Computed values

compound & symmetry & theory & remark & result \\
\hline
cubic Laves phase GdPt₂ & - & LAK & - & unit cell volume (Z = 8) 471.1 Å³ \\
LiNi3O4 & C2/m & r2SCAN+U+rVV10 & - & unit cell volume 279.7 Å³; number of atoms in the cell 32 \\
orthorhombic Cu₃GeF₈ & C222 & r2SCAN+U & - & unit cell volume (Z = 2) 329.0 Å³ \\
HfTiC2 & R-3m & r2SCAN & - & unit cell volume (hexagonal axes) 136.0 Å³; number of formula units Z 3 \\
tetragonal Y₂AgCuO₄ & P4̄m2 & r2SCAN & - & unit cell volume (Z = 10) 1058 Å³ \\
orthorhombic Zr₂As₂Te & Pnma & r2SCAN+rVV10 & - & unit cell volume 439.2 Å³; number of formula units Z 4 \\
ZrS3 & P21/m & LAK & - & unit cell volume 177.4 Å³; number of formula units Z 2 \\
CuBe2GaTe4 & I-4 & r2SCAN+rVV10 & - & unit cell volume (Z = 2) 392.2 Å³; volume per atom 24.51 Å³ \\
orthorhombic BaSrCaFeO₅ & Imm2 & r2SCAN & doubtful & unit cell volume (18 atoms) 254.1 Å³ \\
orthorhombic AlInGa₄PAs₅ & Pmm2 & r2SCAN & - & unit cell volume 278.8 Å³; number of formula units Z 1 \\
Y2CuTe & R3m & r2SCAN & - & unit cell volume (hexagonal axes, 12 atoms) 321.5 Å³ \\
Cu3VO4 & Pmn21 & r2SCAN & - & unit cell volume 177.6 Å³; number of atoms in the cell 16 \\
tetragonal V₃Pt₄ & I4/mmm & r2SCAN & - & unit cell volume (Z = 2) 201.0 Å³ \\
monoclinic La₂Lu₂S₄TeSe & C2 & PET-OMAD-S (machine-learned potential) & - & unit cell volume (20 atoms) 601.0 Å³ \\
tetragonal Ca₂MgNAs & P4/mmm & optPBE-vdW & - & unit cell volume 97.75 Å³; number of atoms in the cell 5 \\
trigonal barium metaphosphate & P3̄1m & PET-MAD-S 1.6 (machine-learned potential) & - & unit cell volume 106.3 Å³; number of atoms in the cell 9 \\
orthorhombic Li₅MnH₈ & Cmmm & r2SCAN & - & unit cell volume (Z = 2) 246.7 Å³; volume per atom 8.810 Å³ \\
trigonal PtNiAl & P3m1 & PBE & - & unit cell volume 41.30 Å³; number of formula units Z 1 \\
tetragonal Hf₄Os₅Al & P4/mmm & r2SCAN & - & unit cell volume (Z = 1) 163.9 Å³ \\
monoclinic GaInSb₂ & C2/m & SevenNet-0 (machine-learned potential) & - & unit cell volume 210.2 Å³; number of formula units Z 2; volume per atom 26.27 Å³ \\
cubic LaFe₄P₁₂ & Im3̄ & r2SCAN & - & unit cell volume 475.3 Å³; number of formula units Z 2 \\
trigonal PbMnTeO₆ & P312 & r2SCAN+U & - & unit cell volume (Z = 1) 122.8 Å³ \\
monoclinic Cs₂SrGe₂Se₄ & C2/m & r2SCAN & - & unit cell volume (Z = 2) 590.5 Å³ \\
orthorhombic Ta₃Se₇ & Pmmn & r2SCAN+rVV10 & - & unit cell volume 445.6 Å³; number of formula units Z 2 \\
monoclinic sodium tellurate & P2₁/c & r2SCAN & - & unit cell volume (Z = 8) 737.0 Å³ \\
rhombohedral CsSi₄(SeH)₃Se₇ & R3 & r2SCAN & - & unit cell volume (hexagonal axes) 1728 Å³; number of atoms in the cell 54 \\
monoclinic bismuth disulfide & C2/m & MACE-MPA-0 (machine-learned potential) & - & unit cell volume (24 atoms) 618.5 Å³; volume per atom 25.77 Å³ \\
tetragonal UFe₄Si₄ & I4/m & PBEsol & not the ground state & unit cell volume 236.8 Å³; number of atoms in the cell 18 \\
tetragonal CsBa₂Bi₂O₇ & I4/mmm & r2SCAN & - & unit cell volume (24 atoms) 419.3 Å³ \\
orthorhombic KBi₂CuS₄ & Cmc2₁ & r2SCAN+rVV10 & - & unit cell volume (Z = 4) 775.0 Å³ \\
trigonal Pt₂NiSi₆ & P3̄m1 & SevenNet-l3i5 (machine-learned potential) & - & unit cell volume (Z = 1) 136.9 Å³ \\
monoclinic HfRu₂TiN₂ & Pm & SevenNet-l3i5 (machine-learned potential) & - & unit cell volume 74.03 Å³; number of atoms in the cell 6 \\